First-principles data

Crystal; Space group; Functional; Result
Ge2Sn5C5; P3m1; rev-vdW-DF2; "conventional cell volume 202.1 Å³; number of atoms in the cell 12"
Ba2PdLi3Ga4; P-4m2; DFT (r2SCAN); conventional cell volume (10 atoms) 232.5 Å³
V3Ru3Ga2; R3m; DFT (PBEsol); "conventional cell volume (hexagonal axes) 316.4 Å³; number of atoms in the cell 24; volume per atom 13.18 Å³"
HfPd2; Fmmm; TM; conventional cell volume (Z = 4) 198.4 Å³
CoZr2Sb; P21/m; DFT (r2SCAN); conventional cell volume (8 atoms) 158.3 Å³
In11Ni4Mg9; Cmmm; DFT (r2SCAN); conventional cell volume (48 atoms) 949.4 Å³
olivine-type Al2BeO4; -; hybrid DFT (HSE06); "conventional cell volume 226.8 Å³; number of formula units Z 4; volume per atom 8.100 Å³"
Co2BaO3; P2/m; HISS; conventional cell volume (6 atoms) 87.31 Å³
Pt2FeMo; P4/mmm; DFT (r2SCAN); "conventional cell volume 58.10 Å³; number of formula units Z 1"
CoAlCu10; P-62m; MACE-MPA-0 (machine-learned potential); "conventional cell volume 144.7 Å³; number of formula units Z 1"
Ca2GaSi; Amm2; DFT (PBEsol); "conventional cell volume (8 atoms) 194.3 Å³; volume per atom 24.28 Å³"
Sn3Ti2O10; Cmmm; rigid-ion Morse (force field); "conventional cell volume 680.8 Å³; number of atoms in the cell 60"
MoHfC; P3m1; DFT (PBEsol); "conventional cell volume 41.41 Å³; number of formula units Z 1"
AlGeTe; R-3m; r2SCAN+rVV10; conventional cell volume (hexagonal axes, 18 atoms) 507.1 Å³
TiMoSSe3; P3m1; DFT (LDA); "conventional cell volume 115.2 Å³; number of atoms in the cell 6"
TlAg5Te4; Immm; r2SCAN+rVV10; "conventional cell volume 546.0 Å³; number of formula units Z 2"
Ru7Nb6; R-3m; DFT (PBEsol); conventional cell volume (hexagonal axes, 39 atoms) 606.9 Å³
MgPtCuGa; F-43m; DFT (r2SCAN); "conventional cell volume (Z = 4) 231.6 Å³; volume per atom 14.47 Å³"
Zn3MgS4; Pm; DFT (r2SCAN); "conventional cell volume 162.8 Å³; number of formula units Z 1"
CdCaY4Se8; F-43m; DFT (PBE); conventional cell volume (Z = 4) 1691 Å³
Zr3Si3N8; R3; SevenNet-l3i5 (machine-learned potential); "conventional cell volume (hexagonal axes) 500.4 Å³; number of formula units Z 3"
Ni3Zn3Si; R-3m; HISS; conventional cell volume (hexagonal axes, 21 atoms) 264.6 Å³
ordered Cd0.5Zn0.5TiO3; R3; DFT (LDA); "conventional cell volume (hexagonal axes) 319.7 Å³; number of atoms in the cell 30; volume per atom 10.66 Å³"
BaNa4Te2; R-3m; r2SCAN+rVV10; conventional cell volume (hexagonal axes, Z = 3) 796.1 Å³
SnSi3O8; P3m1; DFT (PBE); "conventional cell volume 237.7 Å³; number of atoms in the cell 12; volume per atom 19.81 Å³"
Cd2Pd5Mg; I4/mmm; HISS; "conventional cell volume (16 atoms) 258.9 Å³; volume per atom 16.18 Å³"
AuV3; Pm-3m; DFT (PBEsol); "conventional cell volume 56.35 Å³; number of atoms in the cell 4"
MnBeSe2; I-42d; SevenNet-0 (machine-learned potential); conventional cell volume (16 atoms) 333.5 Å³
TlMo3Te3; P63/m; LAK; conventional cell volume (Z = 2) 403.1 Å³
BiSb3Se6; R3m; PBE+D3; conventional cell volume (hexagonal axes, Z = 3) 831.9 Å³
ordered Cd0.5Mg0.125Hg0.125Zn0.25Te; Imm2; DFT (PBEsol); conventional cell volume (32 atoms) 1040 Å³
ZnBeGeTe4; I-4; mBEEF; conventional cell volume (Z = 2) 408.3 Å³